Hg2TeF5 [Cm], wavelength: 633, thickness: 10 by DFT (r2SCAN) => CIELAB red–green component -5, yellowness (b*) 39, chroma √(a*² + b*²) 39, flat-surface solar absorptance 57 %, visible light transmittance of a film 10 nm thick 97 %, bandwidth of hyperbolic dispersion 1.95 eV
HfZrN2 [P4/mmm], wavelength: 633, thickness: 10 by DFT (r2SCAN) => CIELAB red–green component -2, yellowness (b*) 7, chroma √(a*² + b*²) 7, flat-surface solar absorptance 9 %, visible light transmittance of a film 10 nm thick 63 %, bandwidth of hyperbolic dispersion 0.00 eV